formula & symmetry & functional & volume of the unit cell (Z = 1) [Å³] \\
\hline
TiNi2Pd & P4/mmm & r²SCAN & 50.38 \\